First-principles data

When an oxygen interstitial (O_{i}) in HfTi3O8 (space group No. 2) is calculated with r²SCAN with HSE06 band edges, the (2+/+) charge transition level above the VBM is 0.63 eV, the (2+/+) charge transition level below the CBM is 3.43 eV, the (+/0) charge transition level above the VBM is 1.24 eV, the (+/0) charge transition level below the CBM is 2.82 eV, the (0/2-) charge transition level above the VBM is 2.11 eV and the (0/2-) charge transition level below the CBM is 1.95 eV.

When an oxygen–silicon defect pair (O_{i}–Si_{La}) in A-lanthanum(III) oxide is calculated with PBE0, the (3+/2+) charge transition level above the VBM is 0.92 eV, the (2+/+) charge transition level above the VBM is 1.43 eV and the (+/-) charge transition level above the VBM is 2.06 eV.

When vanadium substituting for silicon adjacent to boron substituting for carbon in 4H-carborundum is calculated with HSE06 (remark: at or just beyond a band edge in HSE06), the (+/0) charge transition level above the VBM is -0.05 eV and the (+/0) charge transition level below the CBM is 3.19 eV.

We ran HSE06 on chlorine substituting for oxygen (ClO) in orthorhombic Y2TiO5 (space group No. 62) (4c lattice site at (0.49, 0.25, 0.11) in reduced coordinates) (remark: further charges may be stable) and found that its (+/0) charge transition level above the VBM is 4.42 eV and its (+/0) charge transition level below the CBM is 0.77 eV.

When a tellurium-site vacancy (VTe) in HgBeTe2 (space group No. 122) is calculated with r²SCAN+rVV10 with HSE06 band edges, the (2+/0) charge transition level above the VBM is 0.34 eV, the (2+/0) charge transition level below the CBM is 1.57 eV, the (0/2-) charge transition level above the VBM is 0.89 eV and the (0/2-) charge transition level below the CBM is 1.02 eV.

We ran r²SCAN with HSE06 band edges on Hf on Zn's site in ZnInGaO4 (space group R3m) (remark: further charges may be stable) and found that its (2+/+) charge transition level above the VBM is 2.90 eV, its (2+/+) charge transition level below the CBM is 0.11 eV and its (+/0) charge transition level below the CBM is 0.03 eV.

We ran r2SCAN on a vacancy–vacancy defect pair (VO–VAl) in rhombohedral lanthanum aluminum oxide (remark: the host may rearrange around v_Al–v_O(+3); the host may rearrange around v_Al–v_O(+2); a level of v_Al–v_O may be missing) and found that its (3+/2+) charge transition level above the VBM is -0.11 eV.

We ran r²SCAN with HSE06 band edges on silicon substituting for antimony (SiSb) in CsSb(PO4)2 (space group No. 147) (remark: further charges may be stable) and found that its (0/-) charge transition level above the VBM is 2.26 eV and its (0/-) charge transition level below the CBM is 2.98 eV.

We ran r²SCAN with HSE06 band edges on zinc substituting for lithium (ZnLi) in Li2MgBr4 (space group No. 65) and found that its (+/0) charge transition level above the VBM is 3.97 eV, its (+/0) charge transition level below the CBM is 1.83 eV, its (0/-) charge transition level above the VBM is 4.34 eV and its (0/-) charge transition level below the CBM is 1.46 eV.

When Co on In's site in InAl4Sb5 (space group Imm2) is calculated with r²SCAN+rVV10 with HSE06 band edges, the (0/-) charge transition level above the VBM is 0.03 eV, the (0/-) charge transition level below the CBM is 1.57 eV, the (-/2-) charge transition level above the VBM is 1.35 eV and the (-/2-) charge transition level below the CBM is 0.25 eV.

We ran r²SCAN+rVV10 with HSE06 band edges on Sn on In's site in Ag2InAlSe4 (space group I-4) and found that its (+/0) charge transition level above the VBM is 1.29 eV, its (+/0) charge transition level below the CBM is 0.31 eV, its (0/-) charge transition level above the VBM is 1.49 eV and its (0/-) charge transition level below the CBM is 0.11 eV.

When beryllium substituting for boron (BeB) in Tl3BSe3 (space group No. 11) is calculated with r²SCAN+rVV10 with HSE06 band edges, the (0/-) charge transition level above the VBM is 0.01 eV and the (0/-) charge transition level below the CBM is 1.22 eV.

We ran DD-RSH-CAM on O vacancy in MgScGaO4 (space group Imma) (site 8h at 0 0.01 0.25) (remark: further charges may be stable) and found that its (2+/+) charge transition level above the VBM is 4.19 eV, its (2+/+) charge transition level below the CBM is 2.23 eV, its (+/0) charge transition level above the VBM is 4.22 eV and its (+/0) charge transition level below the CBM is 2.21 eV.

When a copper interstitial (Cu_{i}) in bytízite (Cu3SbSe3) is calculated with HSE06, the (+/-) charge transition level above the VBM is 1.04 eV and the (+/-) charge transition level below the CBM is 0.28 eV.

When nickel substituting for copper (NiCu) in Cu2CdSiTe2Se2 (space group No. 42) is calculated with HSE06, the (+/0) charge transition level above the VBM is 0.25 eV and the (+/0) charge transition level below the CBM is 0.93 eV.

We ran HSE06 on a sulfur-site vacancy (VS) in Ag2ZnIn2S5 (space group No. 8) (at (0.71, 0, 0.47), Wyckoff 2a) and found that its (2+/0) charge transition level above the VBM is 0.20 eV, its (2+/0) charge transition level below the CBM is 1.04 eV, its (0/-) charge transition level above the VBM is 1.17 eV and its (0/-) charge transition level below the CBM is 0.07 eV.

When chlorine substituting for sulfur (ClS) in YPS4 (yttrium thiophosphate) (space group No. 142) (at (x, y, z) = (0.09, 0.11, 0.0), Wyckoff 32g) is calculated with HSE06 (remark: further charges may be stable), the (+/-) charge transition level above the VBM is 1.85 eV and the (+/-) charge transition level below the CBM is 1.36 eV.

When a fluorine-site vacancy (VF) in trirutile-type lithium hexafluorogermanate (4f position, fractional coordinates 0.28, 0.28, 0) is calculated with DD-RSH-CAM, the (+/0) charge transition level above the VBM is 9.36 eV, the (+/0) charge transition level below the CBM is 4.32 eV, the (0/-) charge transition level above the VBM is 9.54 eV and the (0/-) charge transition level below the CBM is 4.13 eV.

We ran r2SCAN on a silicon–silicon defect pair (SiGa–SiGa) in zinc blende gallium(III) arsenide (space group No. 216) (remark: at or just beyond a band edge in HSE06) and found that its (2+/+) charge transition level above the VBM is 1.11 eV.

We ran PBE0 on the oxygen interstitial (O_{i}) in beta-trisilicon tetranitride (remark: the host may rearrange around O_i(-2)) and found that its (0/2-) charge transition level above the VBM is 2.86 eV.

We ran DD-RSH-CAM on an antimony-site vacancy (VSb) in SbAsTeSe2 (space group No. 160) and found that its (0/-) charge transition level above the VBM is 0.00 eV, its (0/-) charge transition level below the CBM is 0.33 eV, its (-/2-) charge transition level above the VBM is 0.00 eV, its (-/2-) charge transition level below the CBM is 0.33 eV, its (2-/3-) charge transition level above the VBM is 0.00 eV and its (2-/3-) charge transition level below the CBM is 0.33 eV.

We ran r²SCAN with HSE06 band edges on aluminum substituting for silicon (AlSi) in SiP2O7 (silicon diphosphate) (space group No. 176) (remark: further charges may be stable) and found that its (0/-) charge transition level above the VBM is 2.02 eV and its (0/-) charge transition level below the CBM is 6.17 eV.

When an arsenic interstitial (As_{i}) in Ga4As3P (space group No. 215) is calculated with HSE06, the (+/0) charge transition level above the VBM is 0.81 eV, the (+/0) charge transition level below the CBM is 0.86 eV, the (0/-) charge transition level above the VBM is 1.07 eV and the (0/-) charge transition level below the CBM is 0.60 eV.

We ran DD-RSH-CAM on an antimony interstitial (Sb_{i}) in weberite calcium pyroantimonate (remark: further charges may be stable) and found that its (5+/3+) charge transition level above the VBM is 2.24 eV, its (5+/3+) charge transition level below the CBM is 3.20 eV, its (3+/2+) charge transition level above the VBM is 4.33 eV, its (3+/2+) charge transition level below the CBM is 1.11 eV and its (2+/+) charge transition level above the VBM is 5.31 eV.